Simulation summary

At the r2SCAN level, orthorhombic CoWP (space group Pnma, #62) shows a zz component of the W electric-field-gradient tensor in its principal axis system of -20.4 ×10²¹ V/m², a η_Q(W) of 0.01, a zz component of the Co electric-field-gradient tensor in its principal axis system of -1.85 ×10²¹ V/m², a η_Q(Co) of 0.29, a size of the Co NMR quadrupolar coupling C_Q of 18.8 MHz and a highest-frequency Co NQR line of 3.99 MHz.

At the r2SCAN+rVV10 level, orthorhombic Al4ZnS7 (space group Pmn21, #31) shows a zz component of the Zn electric-field-gradient tensor in its principal axis system of 14.2 ×10²¹ V/m², a η_Q(Zn) of 0.05, a size of the Zn NMR quadrupolar coupling C_Q of 41.9 MHz and a highest-frequency Zn NQR line of 12.6 MHz.

At the r2SCAN level, orthorhombic FeErB4 (space group Pbam, #55) shows a zz component of the Fe electric-field-gradient tensor in its principal axis system of -1.21 ×10²¹ V/m² and a η_Q(Fe) of 0.50.

At the r2SCAN level, tetragonal Rh2CoYB (space group P4/mmm, #123) shows a zz component of the Y electric-field-gradient tensor in its principal axis system of -1.34 ×10²¹ V/m², a η_Q(Y) of 0.00, a zz component of the Co electric-field-gradient tensor in its principal axis system of -7.41 ×10²¹ V/m², a η_Q(Co) of 0.00, a size of the Co NMR quadrupolar coupling C_Q of 75.3 MHz and a highest-frequency Co NQR line of 16.1 MHz.

According to r2SCAN+U, NaBiCu2O4 (space group P4/nmm) has a zz component of the O electric-field-gradient tensor in its principal axis system of -7.06 ×10²¹ V/m², a η_Q(O) of 0.72, a size of the O NMR quadrupolar coupling C_Q of 4.37 MHz and a highest-frequency O NQR line of 1.21 MHz.

According to r2SCAN, tetragonal CuFeSc2 (space group P4/mmm, #123) has a zz component of the Sc electric-field-gradient tensor in its principal axis system of -0.04 ×10²¹ V/m², a η_Q(Sc) of 0.00, a size of the Sc NMR quadrupolar coupling C_Q of 0.220 MHz, a highest-frequency Sc NQR line of 0.047 MHz, a zz component of the Fe electric-field-gradient tensor in its principal axis system of -3.94 ×10²¹ V/m² and a η_Q(Fe) of 0.00.

At the r2SCAN level, α-sodium aluminum hexafluoride shows a zz component of the Al electric-field-gradient tensor in its principal axis system of 0.161 ×10²¹ V/m², a η_Q(Al) of 0.93, a size of the Al NMR quadrupolar coupling C_Q of 0.570 MHz and a highest-frequency Al NQR line of 0.152 MHz.

At the r2SCAN level, orthorhombic rubidium fluoroberyllate (Rb2BeF4) (space group Pnma, #62) shows a zz component of the Be electric-field-gradient tensor in its principal axis system of 0.048 ×10²¹ V/m², a η_Q(Be) of 0.99, a size of the Be NMR quadrupolar coupling C_Q of 0.062 MHz and a highest-frequency Be NQR line of 0.036 MHz.

At the r2SCAN level, Rb2U3IrO12 (space group R-3m) shows a zz component of the Rb electric-field-gradient tensor in its principal axis system of 0.26 ×10²¹ V/m², a η_Q(Rb) of 0.37, a size of the Rb NMR quadrupolar coupling C_Q of 0.838 MHz and a highest-frequency Rb NQR line of 0.429 MHz.

At the r2SCAN+rVV10 level, orthorhombic HfUS4 (space group Imma, #74) shows a zz component of the Hf electric-field-gradient tensor in its principal axis system of 2.22 ×10²¹ V/m², a η_Q(Hf) of 0.61, a size of the Hf NMR quadrupolar coupling C_Q of 181 MHz and a highest-frequency Hf NQR line of 37.2 MHz.

At the r2SCAN level, orthorhombic Ga3Y2 (space group Fdd2, #43) shows a zz component of the Y electric-field-gradient tensor in its principal axis system of -1.11 ×10²¹ V/m² and a η_Q(Y) of 0.45.

According to r2SCAN, La3Rh2Ga4 (space group C2/m) has a zz component of the Rh electric-field-gradient tensor in its principal axis system of 4.86 ×10²¹ V/m² and a η_Q(Rh) of 0.68.

According to r2SCAN, tetragonal RuZr2 (space group I4/mmm, #139) has a zz component of the Zr electric-field-gradient tensor in its principal axis system of 3.08 ×10²¹ V/m², a η_Q(Zr) of 0.00, a size of the Zr NMR quadrupolar coupling C_Q of 13.1 MHz, a highest-frequency Zr NQR line of 3.94 MHz, a zz component of the Ru electric-field-gradient tensor in its principal axis system of -0.68 ×10²¹ V/m² and a η_Q(Ru) of 0.00.

At the r2SCAN level, Gd2RuOsP2O2 (space group P-4m2) shows a zz component of the Gd electric-field-gradient tensor in its principal axis system of 9.55 ×10²¹ V/m², a η_Q(Gd) of 0.05, a size of the Gd NMR quadrupolar coupling C_Q of 293 MHz, a highest-frequency Gd NQR line of 147 MHz, a zz component of the Ru electric-field-gradient tensor in its principal axis system of 7.15 ×10²¹ V/m² and a η_Q(Ru) of 0.00.

At the r2SCAN level, tetragonal RhCaSr5Ba2 (space group I4mm, #107) shows a zz component of the Ba electric-field-gradient tensor in its principal axis system of -1.19 ×10²¹ V/m², a η_Q(Ba) of 0.50, a size of the Ba NMR quadrupolar coupling C_Q of 6.80 MHz, a highest-frequency Ba NQR line of 3.54 MHz, a zz component of the Ca electric-field-gradient tensor in its principal axis system of -1.77 ×10²¹ V/m² and a η_Q(Ca) of 0.00.

According to r2SCAN, orthorhombic ZrCu2BaS4 (space group I222, #23) has a zz component of the Ba electric-field-gradient tensor in its principal axis system of 6.38 ×10²¹ V/m², a η_Q(Ba) of 0.45, a size of the Ba NMR quadrupolar coupling C_Q of 36.4 MHz, a highest-frequency Ba NQR line of 18.8 MHz, a zz component of the Cu electric-field-gradient tensor in its principal axis system of -8.77 ×10²¹ V/m² and a η_Q(Cu) of 0.06.

According to r2SCAN, monoclinic CdCa9O10 (space group C2/m, #12) has a zz component of the Cd electric-field-gradient tensor in its principal axis system of 0.38 ×10²¹ V/m² and a η_Q(Cd) of 0.30.

At the r2SCAN+rVV10 level, monoclinic Hf2ScTe4 (space group C2/m, #12) shows a zz component of the Sc electric-field-gradient tensor in its principal axis system of -3.34 ×10²¹ V/m², a η_Q(Sc) of 0.58, a size of the Sc NMR quadrupolar coupling C_Q of 17.8 MHz, a highest-frequency Sc NQR line of 3.68 MHz, a zz component of the Hf electric-field-gradient tensor in its principal axis system of -9.34 ×10²¹ V/m² and a η_Q(Hf) of 0.32.

At the r2SCAN level, tetragonal PdNiCaSi2 (space group I-4m2, #119) shows a zz component of the Si electric-field-gradient tensor in its principal axis system of 1.31 ×10²¹ V/m² and a η_Q(Si) of 0.29.

According to r2SCAN, tetragonal Ga4LaCa3 (space group P4/mmm, #123) has a zz component of the La electric-field-gradient tensor in its principal axis system of -4.07 ×10²¹ V/m², a η_Q(La) of 0.00, a size of the La NMR quadrupolar coupling C_Q of 20.3 MHz, a highest-frequency La NQR line of 4.34 MHz, a zz component of the Ga electric-field-gradient tensor in its principal axis system of 0.99 ×10²¹ V/m² and a η_Q(Ga) of 0.23.

At the r2SCAN level, cubic WMgEuSrO6 (space group F-43m, #216) shows a zz component of the Sr electric-field-gradient tensor in its principal axis system of 0.00 ×10²¹ V/m², a zz component of the Eu electric-field-gradient tensor in its principal axis system of 0.00 ×10²¹ V/m², a zz component of the Mg electric-field-gradient tensor in its principal axis system of 0.00 ×10²¹ V/m², a zz component of the W electric-field-gradient tensor in its principal axis system of 0.00 ×10²¹ V/m², a zz component of the O electric-field-gradient tensor in its principal axis system of -0.45 ×10²¹ V/m² and a η_Q(O) of 0.80.

At the r2SCAN level, triclinic PdSnB2O6 (space group P-1, #2) shows a zz component of the Sn electric-field-gradient tensor in its principal axis system of -16.7 ×10²¹ V/m², a η_Q(Sn) of 0.27, a zz component of the B electric-field-gradient tensor in its principal axis system of 2.68 ×10²¹ V/m², a η_Q(B) of 0.21, a size of the B NMR quadrupolar coupling C_Q of 2.63 MHz and a highest-frequency B NQR line of 1.33 MHz.

According to r2SCAN, orthorhombic Rh5Ti2P (space group Pbam, #55) has a zz component of the Ti electric-field-gradient tensor in its principal axis system of -1.97 ×10²¹ V/m², a η_Q(Ti) of 0.45, a size of the Ti NMR quadrupolar coupling C_Q of 11.8 MHz, a highest-frequency Ti NQR line of 2.47 MHz, a zz component of the P electric-field-gradient tensor in its principal axis system of 4.28 ×10²¹ V/m² and a η_Q(P) of 0.19.

At the r2SCAN level, tetragonal Ga2IrNiCa (space group I-4m2, #119) shows a zz component of the Ca electric-field-gradient tensor in its principal axis system of -2.38 ×10²¹ V/m², a η_Q(Ca) of 0.00, a size of the Ca NMR quadrupolar coupling C_Q of 2.35 MHz, a highest-frequency Ca NQR line of 0.503 MHz and a η_Q(Ni) of 0.00.